DFT results

cubic CdSe (F4̄3m, #216) by DFT (LDA) => volume of the unit cell 215.2 Å³, number of atoms in the cell 8
Al4Sb3As (P-43m) by MACE-MPA-0 (machine-learned potential) => volume of the unit cell (8 atoms) 224.8 Å³
Hf₂MoIr (Fm3̄m, #225) by DFT (r2SCAN) => volume of the unit cell (Z = 4) 278.4 Å³
K₅Hf₁₂N₁₈ (P2/m, #10) by DFT (r2SCAN) => volume of the unit cell (Z = 1) 500.9 Å³
tolbachite (CuCl₂) by SevenNet-0+D3(BJ) (machine-learned potential) => volume of the unit cell (Z = 2) 128.9 Å³
Pd₅Au₂O₈ (P2₁/c, #14) by DFT (PBEsol) => volume of the unit cell (Z = 2) 390.6 Å³
CuGaCr2Se6 (R3) by SevenNet-0 (machine-learned potential) (remark: doubtful: it relaxed to a cell whose proportions differ from the given one's by over 8%) => volume of the unit cell (hexagonal axes, 30 atoms) 667.6 Å³
ordered FeGe₀.₅Si₀.₅ (P4/mmm, #123) by DFT (r2SCAN) => volume of the unit cell (4 atoms) 43.65 Å³
Sr2Ga2GeO7 (P-421m) by r2SCAN+rVV10 => volume of the unit cell 343.7 Å³, number of atoms in the cell 24
Zn4SnGe3N8 (P1) by DFT (PBEsol) => volume of the unit cell 189.3 Å³, number of formula units Z 1
TiSn₃S₅Se₃ (Pm, #6) by PBE+D3(BJ) => volume of the unit cell (Z = 1) 271.0 Å³
Sr2PtAgN (P4/mmm) by DFT (LDA) => volume of the unit cell 105.8 Å³, number of formula units Z 1
Ti3Nb3Ge2Si (P-62m) by DFT (r2SCAN) => volume of the unit cell (Z = 1) 146.1 Å³
CsCaLaBr6 (P312) by DFT (r2SCAN) => volume of the unit cell 397.2 Å³, number of atoms in the cell 9
TiNbF₈ (Cmmm, #65) by DFT (r2SCAN) => volume of the unit cell (Z = 2) 255.8 Å³, volume per atom 12.79 Å³
CaZn2SnSi (I-4m2) by DFT (LDA) => volume of the unit cell 196.5 Å³, number of atoms in the cell 10
ZrSn₂O₆ (P3̄1m, #162) by DFT (r2SCAN) => volume of the unit cell 110.0 Å³, number of formula units Z 1
SbB₅N₆ (P3m1, #156) by SevenNet-l3i5 (machine-learned potential) => volume of the unit cell (12 atoms) 88.41 Å³
NbZn2Ga (P4/mmm) by DFT (r2SCAN) => volume of the unit cell 59.88 Å³, number of formula units Z 1
Au2Rh2Ge2Se7S (Cm) by DFT (PBEsol) => volume of the unit cell 586.1 Å³, number of formula units Z 2, volume per atom 20.93 Å³
Ti₄Pd (I4/mmm, #139) by DFT (PBEsol) => volume of the unit cell 159.0 Å³, number of atoms in the cell 10
Ga₂B₂N₃Sb (P3m1, #156) by r2SCAN+rVV10 => volume of the unit cell (8 atoms) 108.4 Å³
HgIn₂PbI₄ (C2/m, #12) by PET-OMat-S+D3(BJ) (machine-learned potential) => volume of the unit cell (Z = 2) 601.7 Å³, volume per atom 37.61 Å³
Lu3Co (Pnma) by DFT (r2SCAN) => volume of the unit cell 370.4 Å³, number of formula units Z 4